Compound & Space group & Theory & Result \\
\hline
monoclinic CdSSe$_2$Zn$_2$ & Cm, monoclinic & HSE06 & unit cell volume 285.4 Å³; number of atoms in the cell 12 \\
orthorhombic K$_2$Na(OH)$_3$·6H$_2$O & Cmm2, orthorhombic & r2SCAN+rVV10 & unit cell volume 457.9 Å³; number of formula units Z 2; volume per atom 8.480 Å³ \\
KGeBiI6 & P312 & HSE06 & unit cell volume 415.8 Å³; number of atoms in the cell 9; volume per atom 46.20 Å³ \\
rhombohedral AsB$_4$P$_2$Sb & R3m, rhombohedral & GFN1-xTB (tight binding) & unit cell volume (hexagonal axes) 320.5 Å³; number of formula units Z 3; volume per atom 13.36 Å³ \\
rhombohedral Hg$_2$MgSe$_4$Zn & R3m, rhombohedral & r2SCAN+SOC & unit cell volume (hexagonal axes, 24 atoms) 642.7 Å³ \\
tetragonal Ta$_4$Zr$_3$ & I4/mmm, tetragonal & r2SCAN & unit cell volume 283.1 Å³; number of atoms in the cell 14 \\
orthorhombic CoHf$_3$NbSb$_2$Ti$_2$ & Amm2, orthorhombic & r2SCAN+rVV10 & unit cell volume 339.4 Å³; number of formula units Z 2; volume per atom 18.86 Å³ \\
trigonal Al$_6$AsNP$_4$ & P3m1, trigonal & GFN1-xTB (tight binding) & unit cell volume 240.3 Å³; number of atoms in the cell 12 \\
monoclinic Ag$_2$Au$_2$In & C2/c, monoclinic & r2SCAN & unit cell volume 363.4 Å³; number of atoms in the cell 20 \\
orthorhombic BiO$_2$Sc & Pmmn, orthorhombic & r2SCAN+rVV10 & unit cell volume 148.0 Å³; number of atoms in the cell 8; volume per atom 18.50 Å³ \\
monoclinic Ca$_3$Ni$_2$Sn$_4$ & C2/m, monoclinic & r2SCAN & unit cell volume (18 atoms) 428.3 Å³ \\
monoclinic GeN$_8$Si$_4$Sn & Pm, monoclinic & SevenNet-0 (machine-learned potential) & unit cell volume 166.4 Å³; number of formula units Z 1 \\
Ti3Al3CN5 & P3m1 & r2SCAN & unit cell volume (12 atoms) 108.9 Å³ \\
Fe4Co3NiPt4 & Imm2 & PBEsol & unit cell volume 298.9 Å³; number of formula units Z 2; volume per atom 12.46 Å³ \\
orthorhombic CNpO$_5$Rb & Pmn2$_1$, orthorhombic & r2SCAN+U & unit cell volume 284.5 Å³; number of formula units Z 2; volume per atom 17.78 Å³ \\
trigonal CaO$_6$PbSe & P312, trigonal & HSE06 & unit cell volume (Z = 1) 118.7 Å³; volume per atom 13.19 Å³ \\